Computed values

r²SCAN gives EuRu2Ga2B [P4/mmm] a cell volume of 97.08 Å³ and a number of formula units Z of 1.
GFN1-xTB (tight binding) predicts that C6Si5Sn [P3m1] has a unit cell volume (Z = 1) of 139.2 Å³.
GGA-PBE gives Ge4Pd3Pt [Pm] a unit-cell volume of 135.1 Å³ and a number of atoms in the cell of 8.
r²SCAN gives BPt2 [Pnnm] a volume of the unit cell of 78.53 Å³ and a number of formula units Z of 2.
r²SCAN gives B3MoY [P21/m] a conventional cell volume (Z = 2) of 115.1 Å³.
r2SCAN+rVV10 predicts that Tl2Sc2SnS6 [C2/m] has a volume of the unit cell (22 atoms) of 545.8 Å³.
PBE+D3(BJ) gives NaH2N [P42/ncm] a volume of the conventional unit cell of 147.3 Å³ and a number of formula units Z of 4.
r²SCAN predicts that Ba3BiIr2O9 [C2/c] has a unit-cell volume of 903.0 Å³, a number of formula units Z of 4 and a volume per atom of 15.05 Å³.
PBEsol+D3(BJ) gives Te [P3221] a volume of the unit cell (9 atoms) of 272.9 Å³.
DFT-LDA predicts that AgAuSb2Te2 [Cm] has a unit cell volume (Z = 2) of 306.2 Å³ and a volume per atom of 25.51 Å³.
vdW-DF3-opt1 gives Ag3Cu [Pm-3m] a cell volume of 62.39 Å³, a number of formula units Z of 1 and a volume per atom of 15.60 Å³.
mBEEF predicts that CaCu4Tl [F-43m] has a volume of the conventional unit cell (24 atoms) of 381.8 Å³.